Simulation summary

Cd$_3$HgAs$_2$I$_3$ in Pa-3 (element: Hg) was studied in r2SCAN, harmonic, where its ratio of the lowest phonon gap's upper edge to its lower (1 if there is no gap) by r2SCAN equals 1.05, its zero-point energy by r2SCAN equals 17.6 meV per atom, its vibrational entropy at 298 K by r2SCAN equals 465.3 J/(mol K), its mean frequency of Hg's vibrations by r2SCAN equals 48 cm⁻¹ and its mean force constant of Hg by r2SCAN equals 58 N/m.

Within r2SCAN, harmonic, GaRhLi$_2$ in F-43m is found to have a ratio of the lowest phonon gap's upper edge to its lower (1 if there is no gap) by r2SCAN of 1.12, a zero-point energy by r2SCAN of 47.3 meV per atom and a vibrational entropy at 298 K by r2SCAN of 104.0 J/(mol K).

BaS$_7$ in C2 (element: Ba) was studied in r2SCAN, harmonic, where its ratio of the lowest phonon gap's upper edge to its lower (1 if there is no gap) by r2SCAN equals 1.22, its zero-point energy by r2SCAN equals 38.5 meV per atom, its vibrational entropy at 298 K by r2SCAN equals 276.8 J/(mol K), its mean frequency of Ba's vibrations by r2SCAN equals 78 cm⁻¹, its mean force constant of Ba by r2SCAN equals 65 N/m and its root-mean-square displacement of Ba along one axis at 0 K by r2SCAN equals 0.048 Å.

Within r2SCAN, harmonic, Ti2Pd3 in Cmcm is found to have a ratio of the lowest phonon gap's upper edge to its lower (1 if there is no gap) by r2SCAN of 1, a zero-point energy by r2SCAN of 28.7 meV per atom and a vibrational entropy at 298 K by r2SCAN of 177.0 J/(mol K).

ZnNi$_3$Si$_2$ in P6/mmm (element: Zn) was studied in r2SCAN, harmonic, where its ratio of the lowest phonon gap's upper edge to its lower (1 if there is no gap) by r2SCAN equals 1.14, its zero-point energy by r2SCAN equals 42.9 meV per atom, its vibrational entropy at 298 K by r2SCAN equals 158.4 J/(mol K), its mean frequency of Zn's vibrations by r2SCAN equals 151 cm⁻¹, its mean force constant of Zn by r2SCAN equals 107 N/m and its root-mean-square displacement of Zn along one axis at 0 K by r2SCAN equals 0.0464 Å.

Within r2SCAN, harmonic, Sc6TeO12 in R-3 is found to have a ratio of the lowest phonon gap's upper edge to its lower (1 if there is no gap) by r2SCAN of 1.02, a zero-point energy by r2SCAN of 71.9 meV per atom and a vibrational entropy at 298 K by r2SCAN of 310 J/(mol K).

In$_3$Hf$_2$Sc$_7$Sr$_2$C$_3$O$_2$ in P4mm was studied in r2SCAN, harmonic, where its ratio of the lowest phonon gap's upper edge to its lower (1 if there is no gap) by r2SCAN equals 1.05, its zero-point energy by r2SCAN equals 44.2 meV per atom and its vibrational entropy at 298 K by r2SCAN equals 528 J/(mol K).

AgPd$_2$MgCa$_3$ in Cmcm was studied in r2SCAN, harmonic, where its ratio of the lowest phonon gap's upper edge to its lower (1 if there is no gap) by r2SCAN equals 1.09, its zero-point energy by r2SCAN equals 24.8 meV per atom and its vibrational entropy at 298 K by r2SCAN equals 274.4 J/(mol K).